Al2Cs3H9 [P6_3/mmc] was studied in r²SCANh, where its energy to give off H2 equals 1.03 eV per molecule and its mass that the first step gives off as H2 equals 0.60 %.